Simulation summary

PBE0-1/3 gives β-cristobalite aluminum orthophosphate (No. 216) a unit cell volume (24 atoms) of 413.4 Å³ and a volume per atom of 17.22 Å³.
PET-OMAD-S (machine-learned potential) predicts that orthorhombic La4Y2SbP3 (No. 38) has a unit cell volume of 520.9 Å³ and a number of formula units Z of 2.
r²SCAN gives LaCoGa (Pnma) a unit cell volume (Z = 4) of 240.8 Å³.
GGA-PBEsol gives Sc3AlB8 (P6/mmm) a unit cell volume of 113.3 Å³ and a number of atoms in the cell of 12.
r²SCAN gives hexagonal BaPdAg (No. 187) a unit cell volume (3 atoms) of 83.19 Å³.
GGA-PBEsol predicts that orthorhombic W3Ru (No. 71) has a unit cell volume of 121.8 Å³ and a number of atoms in the cell of 8.
r²SCAN predicts that tetragonal GeSiC (No. 109) has a unit cell volume (12 atoms) of 169.1 Å³.
LAK predicts that cubic elemental ruthenium (No. 225) has a unit cell volume of 56.58 Å³ and a number of atoms in the cell of 4.
r²SCAN gives tetragonal dicesium chromium tetrachloride (No. 139) a unit cell volume (Z = 2) of 440.0 Å³.
r²SCAN predicts that hexagonal CrFeAs (No. 189) has a unit cell volume of 130.7 Å³, a number of formula units Z of 3 and a volume per atom of 14.52 Å³.
PET-OMAD-S (machine-learned potential) gives rutile-type zirconium oxide a unit cell volume of 76.20 Å³ and a number of formula units Z of 2.
Stillinger-Weber (force field) predicts that hexagonal diamond Si (P63/mmc) has a unit cell volume (4 atoms) of 80.09 Å³ and a volume per atom of 20.02 Å³.
PET-OMat-S (machine-learned potential) gives monoclinic Cd2MgHgS2Se2 (No. 6) a unit cell volume of 219.4 Å³ and a number of formula units Z of 1.
r²SCAN gives monoclinic Mg8TiSi3O16 (No. 6) a unit cell volume of 293.9 Å³ and a number of formula units Z of 1.
r²SCAN predicts that monoclinic Zn3Si2GeP6 (No. 5) has a unit cell volume (Z = 2) of 460.5 Å³.
r²SCAN+rVV10 gives monoclinic Cd2Al4Cr3Te12 (No. 12) a unit cell volume of 1281 Å³ and a number of formula units Z of 2.
r²SCAN predicts that rhombohedral HfTi2C2Bi2 (No. 166) has a unit cell volume (hexagonal axes, Z = 3) of 382.8 Å³.
PET-OMat-S (machine-learned potential) predicts that orthorhombic Ga4Al3N3As4 (No. 44) has a unit cell volume (28 atoms) of 490.5 Å³.
r²SCAN+rVV10 gives monoclinic Cs2Mg2S3 (No. 12) a unit cell volume of 408.5 Å³ and a number of formula units Z of 2.
LDA predicts that cubic bismuth trioxide (No. 227) has a unit cell volume (Z = 16) of 1329 Å³.
r²SCAN predicts that cubic wolfram (No. 229) has a unit cell volume of 31.81 Å³, a number of atoms in the cell of 2 and a volume per atom of 15.90 Å³.
r²SCAN predicts that triclinic Cu2Al2SSe3 (No. 1) has a unit cell volume of 331.7 Å³ and a number of formula units Z of 2.
r²SCAN+rVV10 predicts that C15H17N3O3 (P-1) has a unit cell volume of 680.2 Å³, a number of formula units Z of 2 and a volume per atom of 8.950 Å³.
PET-MAD-S 1.6 (machine-learned potential) predicts that tetragonal Cs3RbSe2 (No. 115) has a unit cell volume of 292.1 Å³ and a number of formula units Z of 1.
LAK predicts that rhombohedral RbLaSe2 (No. 166) has a unit cell volume (hexagonal axes, 12 atoms) of 421.0 Å³.
r²SCAN+rVV10 predicts that tetragonal MnSn2Te3 (No. 129) has a unit cell volume (12 atoms) of 380.3 Å³.
r²SCAN+rVV10 gives monoclinic Cs3Y2ZrTe6 (No. 12) a unit cell volume (24 atoms) of 903.8 Å³.
GGA-PBEsol gives zincblende zinc monoselenide (No. 216) a unit cell volume of 179.3 Å³, a number of formula units Z of 4 and a volume per atom of 22.41 Å³.
PET-OMAD-S+D3(BJ) (machine-learned potential) predicts that rhombohedral aluminium monosulfide (No. 166) has a unit cell volume (hexagonal axes, 12 atoms) of 245.8 Å³.
r²SCAN predicts that SrNiCuAu (Pm) has a unit cell volume of 167.3 Å³ and a number of formula units Z of 2.
WC gives cubic Rb2MgZnF6 (No. 225) a unit cell volume (40 atoms) of 550.2 Å³.
r²SCAN gives monoclinic Sm5Ru2 (No. 15) a unit cell volume (28 atoms) of 763.6 Å³.